DFT results

Calculations on fresnoite-type Ba₂VSi₂O₈ with r²SCAN+U yield a magnetic moment of 0.00 μB per formula unit.
With DFT (LDA), we obtain for Cs₂KRuH₆ (Fm-3m) (remark: another spin order may be lower) a magnetic moment of 1.0 μB per formula unit.
Calculations on TaV5C3 (C2/m) with DFT-r2SCAN yield a magnetic moment of 0.00 μB per formula unit.
With DFT-r2SCAN, we obtain for Na₂CuNiF₆ (P4mm) a magnetic moment of 0.01 μB per formula unit.
Calculations on Y₂Cr₄Zn₃C₃ (C2/c) with DFT-r2SCAN yield a magnetic moment of 0.00 μB per formula unit.
With DFT-r2SCAN, we obtain for BiFeO₃ (R-3c) (remark: other calculations of this phase find no net moment) a magnetic moment of 4.99 μB per formula unit.
With DFT-HSE06, we obtain for ZnTaNbO₆ (Pbcn) a magnetic moment of 0.00 μB per formula unit.
Calculations on Cu7Ti10S20 (Cm) with r²SCAN+rVV10 yield a magnetic moment of 0.00 μB per formula unit.
Calculations on TlAg₃O₃ (P2₁/c) with DFT-r2SCAN yield a magnetic moment of 0.00 μB per formula unit.
With r²SCAN+D4, we obtain for TbFeO3 (Pnma) (remark: in its own antiferromagnetic order; 4f moments left out) a magnetic moment of 0.00 μB per formula unit.
Calculations on InRuO₄ (I4₁md) with DFT-r2SCAN yield a magnetic moment of 0.00 μB per formula unit.
With r²SCAN+U, we obtain for Cu4Mg2V6O21 (P1) a magnetic moment of 2.00 μB per formula unit.
With DFT-PBEsol, we obtain for MnP-type NiSi (Pnma) a magnetic moment of 0.00 μB per formula unit.
Calculations on Sc4Zr2Cr2ON (I4/mmm) with DFT-r2SCAN (remark: another spin order may be lower) yield a magnetic moment of 7.07 μB per formula unit.
Calculations on ScNbO₄ (Cmmm) with DFT-r2SCAN yield a magnetic moment of 0.00 μB per formula unit.
With DFT-PBE, we obtain for TiNbMo (Fmm2) a magnetic moment of 0.00 μB per formula unit.
Calculations on CaY₇Ag₂GeSi₆As₃ (Cm) with DFT-r2SCAN yield a magnetic moment of 0.00 μB per formula unit.
With revTPSS, we obtain for GaAl₃ (Pm-3m) a magnetic moment of 0.00 μB per formula unit.
Calculations on NiMo2O7 (C2) with r²SCAN+U+rVV10 yield a magnetic moment of 0.00 μB per formula unit.
With r²SCAN+rVV10, we obtain for Ti₅NbC₅ (C2/m) a magnetic moment of 0.00 μB per formula unit.
Calculations on Sc₃ZrN₄ (I4/mmm) with DFT-r2SCAN yield a magnetic moment of 0.00 μB per formula unit.
Calculations on HfVO₄ (Pc) with SCAN (remark: another spin order may be lower) yield a magnetic moment of 1.00 μB per formula unit.
Calculations on Rh₂Pt₆In (P4₂/mnm) with DFT-r2SCAN yield a magnetic moment of 0.00 μB per formula unit.
With DFT-r2SCAN, we obtain for ZrZn₃ (Pm-3m) a magnetic moment of 0.00 μB per formula unit.